Calculated properties

## MgMoN2 [P63/mmc], element: N
HSE06 hybrid DFT results
principal EFG component V_zz at N: -2.11 10²¹ V/m²
asymmetry parameter of the electric field gradient at the nitrogen site: 0.00
magnitude of e²qQ/h for ¹⁴N: 1.044 MHz
highest nuclear quadrupole resonance frequency of nitrogen-14: 0.783 MHz